## ordered inverse spinel zinc orthostannate (P4$_1$22), absolute temperature 600 K
r²SCAN results
κ$_{ph}$: 4.7 W/m·K
lattice thermal conductivity without isotope scattering: 4.7 W/m·K
κ$_{lat}$ (grain size 100 nm): 2.9 W/m·K
phonon thermal diffusivity: 1.4 mm²/s
C$_V$ per unit volume: 3.35 MJ/(m³ K)
heat-capacity-weighted anharmonic phonon linewidth as a percentage of frequency: 4.9

## CuZn$_2$F$_6$ (P2$_1$/c), absolute temperature 300 K
r²SCAN results
κ$_{ph}$ ∥ a: 3.7 W/m·K
lattice contribution to the b-axis thermal conductivity: 1.9 W/m·K
c-axis phonon thermal conductivity k$_{ph}$: 3.2 W/m·K

## CrMoSe$_4$ (P$\bar{6}$m2), absolute temperature 300 K
r²SCAN+rVV10 results
remark: metallic, and in good metals electrons carry most of the heat; the lattice part leaves out scattering by electrons, so may be too high
κ$_{ph}$: 27 W/m·K
lattice thermal conductivity without isotope scattering: 29 W/m·K
κ$_{lat}$ (grain size 100 nm): 13 W/m·K
phonon thermal diffusivity: 15 mm²/s
C$_V$ per unit volume: 1.85 MJ/(m³ K)
heat-capacity-weighted anharmonic phonon linewidth as a percentage of frequency: 0.54

## PdSe (palladium(II) selenide) (P4$_2$/m), absolute temperature 600 K
r²SCAN results
κ$_{ph}$: 4.2 W/m·K
lattice thermal conductivity without isotope scattering: 4.3 W/m·K
κ$_{lat}$ (grain size 100 nm): 2.7 W/m·K
phonon thermal diffusivity: 2.1 mm²/s
C$_V$ per unit volume: 2.03 MJ/(m³ K)
heat-capacity-weighted anharmonic phonon linewidth as a percentage of frequency: 1.6

## CoO2 (C2/m), at 300 K
r²SCAN+U+rVV10 results
κ$_{ph}$: 150 W/m·K
lattice thermal conductivity without isotope scattering: 160 W/m·K
κ$_{lat}$ (grain size 100 nm): 69 W/m·K
phonon thermal diffusivity: 55 mm²/s
C$_V$ per unit volume: 2.81 MJ/(m³ K)
heat-capacity-weighted anharmonic phonon linewidth as a percentage of frequency: 0.30

## buckhornite (Pb$_2$BiAuTe$_2$S$_3$), absolute temperature 300 K
r²SCAN+rVV10 results
remark: metallic, and in good metals electrons carry most of the heat; the lattice part leaves out scattering by electrons, so may be too high
κ$_{ph}$: 1.2 W/m·K
lattice thermal conductivity without isotope scattering: 1.2 W/m·K
κ$_{lat}$ (grain size 100 nm): 1.1 W/m·K
phonon thermal diffusivity: 0.78 mm²/s
C$_V$ per unit volume: 1.51 MJ/(m³ K)
heat-capacity-weighted anharmonic phonon linewidth as a percentage of frequency: 5.8

## InSiS$_3$ (C2/m), absolute temperature 300 K
r²SCAN+rVV10 results
κ$_{ph}$: 2.8 W/m·K
lattice thermal conductivity without isotope scattering: 2.8 W/m·K
κ$_{lat}$ (grain size 100 nm): 2.2 W/m·K
phonon thermal diffusivity: 1.7 mm²/s
C$_V$ per unit volume: 1.64 MJ/(m³ K)
heat-capacity-weighted anharmonic phonon linewidth as a percentage of frequency: 2.6

## YBiO$_3$ (C2/c), absolute temperature 600 K
r²SCAN results
κ$_{ph}$: 1.3 W/m·K
lattice thermal conductivity without isotope scattering: 1.3 W/m·K
κ$_{lat}$ (grain size 100 nm): 1.2 W/m·K
phonon thermal diffusivity: 0.55 mm²/s
C$_V$ per unit volume: 2.41 MJ/(m³ K)
heat-capacity-weighted anharmonic phonon linewidth as a percentage of frequency: 5.9

## Cu$_3$NbSe$_3$S (R3m), absolute temperature 300 K
r²SCAN results
κ$_{ph}$ ∥ a: 5.1 W/m·K
lattice contribution to the b-axis thermal conductivity: 5.1 W/m·K
c-axis phonon thermal conductivity k$_{ph}$: 5.0 W/m·K

## WTeSe (P$\bar{6}$m2), absolute temperature 300 K
r²SCAN+rVV10 results
κ$_{ph}$ ∥ a: 34 W/m·K
lattice contribution to the b-axis thermal conductivity: 34 W/m·K
c-axis phonon thermal conductivity k$_{ph}$: 1.3 W/m·K

## MgTiIrAl (F-43m), at 600 K
r²SCAN results
κ$_{ph}$: 5.4 W/m·K
lattice thermal conductivity without isotope scattering: 5.4 W/m·K
κ$_{lat}$ (grain size 100 nm): 4.0 W/m·K
phonon thermal diffusivity: 2.0 mm²/s
C$_V$ per unit volume: 2.67 MJ/(m³ K)
heat-capacity-weighted anharmonic phonon linewidth as a percentage of frequency: 2.2

## KErS$_2$ (R$\bar{3}$m), absolute temperature 600 K
r²SCAN+rVV10 results
κ$_{ph}$: 2.5 W/m·K
lattice thermal conductivity without isotope scattering: 2.6 W/m·K
κ$_{lat}$ (grain size 100 nm): 2.0 W/m·K
phonon thermal diffusivity: 1.6 mm²/s
C$_V$ per unit volume: 1.64 MJ/(m³ K)
heat-capacity-weighted anharmonic phonon linewidth as a percentage of frequency: 3.3

## Mn$_2$Ga$_2$Se$_5$ (P$\bar{3}$m1), absolute temperature 600 K
r²SCAN+rVV10 results
κ$_{ph}$: 1.5 W/m·K
lattice thermal conductivity without isotope scattering: 1.5 W/m·K
κ$_{lat}$ (grain size 100 nm): 1.2 W/m·K
phonon thermal diffusivity: 0.81 mm²/s
C$_V$ per unit volume: 1.79 MJ/(m³ K)
heat-capacity-weighted anharmonic phonon linewidth as a percentage of frequency: 7.7

## NbVO$_4$ (C2/m), absolute temperature 600 K
r²SCAN+U results
κ$_{ph}$: 6.4 W/m·K
lattice thermal conductivity without isotope scattering: 6.4 W/m·K
κ$_{lat}$ (grain size 100 nm): 4.9 W/m·K
phonon thermal diffusivity: 2.2 mm²/s
C$_V$ per unit volume: 2.97 MJ/(m³ K)
heat-capacity-weighted anharmonic phonon linewidth as a percentage of frequency: 3.3

## Ba$_3$FeRhO$_6$ (R$\bar{3}$c), absolute temperature 300 K
r²SCAN+U results
κ$_{ph}$ ∥ a: 3.9 W/m·K
lattice contribution to the b-axis thermal conductivity: 3.9 W/m·K
c-axis phonon thermal conductivity k$_{ph}$: 7.0 W/m·K

## Sr3ScCrO6 (R-3c), at 300 K
r²SCAN+U results
κ$_{ph}$ ∥ a: 5.5 W/m·K
lattice contribution to the b-axis thermal conductivity: 5.5 W/m·K
c-axis phonon thermal conductivity k$_{ph}$: 13 W/m·K